{"compound": "ScMgPt6", "space_group": "P4/mmm", "method": "r2SCAN", "reflectance trough wavelength [nm]": 610, "reflectance at the dip [%]": 51}
{"compound": "La3ZnN", "space_group": "R-3c", "method": "r2SCAN+rVV10", "reflectance trough wavelength [nm]": 580, "reflectance at the dip [%]": 53}
{"compound": "Y2MgSb4", "space_group": "P-4m2", "method": "r2SCAN+rVV10", "reflectance trough wavelength [nm]": 700, "reflectance at the dip [%]": 39}
{"compound": "Hf2Ir", "space_group": "Fd-3m", "method": "r2SCAN", "reflectance trough wavelength [nm]": 480, "reflectance at the dip [%]": 45}
{"compound": "CsMn(CN)3", "space_group": "Fm-3m", "method": "r2SCAN", "reflectance trough wavelength [nm]": 700, "reflectance at the dip [%]": 3}
{"compound": "Hf3Pd4In2", "space_group": "P-3m1", "method": "r2SCAN", "reflectance trough wavelength [nm]": 410, "reflectance at the dip [%]": 40}
{"compound": "ScHf2", "space_group": "C2/c", "method": "r2SCAN", "reflectance trough wavelength [nm]": 660, "reflectance at the dip [%]": 48}
{"compound": "antiperovskite Co3SnC", "method": "r2SCAN", "reflectance trough wavelength [nm]": 430, "reflectance at the dip [%]": 35}
{"compound": "HoIr", "space_group": "Pm-3m", "method": "r2SCAN", "reflectance trough wavelength [nm]": 460, "reflectance at the dip [%]": 29}
{"compound": "NbS2 (niobium(IV) sulfide)", "space_group": "R-3m", "method": "r2SCAN+rVV10", "reflectance trough wavelength [nm]": 420, "reflectance at the dip [%]": 16}
{"compound": "CaZnSi2", "space_group": "Cmcm", "method": "r2SCAN", "reflectance trough wavelength [nm]": 470, "reflectance at the dip [%]": 45}
{"compound": "MoIn4", "space_group": "Im-3m", "method": "r2SCAN", "reflectance trough wavelength [nm]": 480, "reflectance at the dip [%]": 44}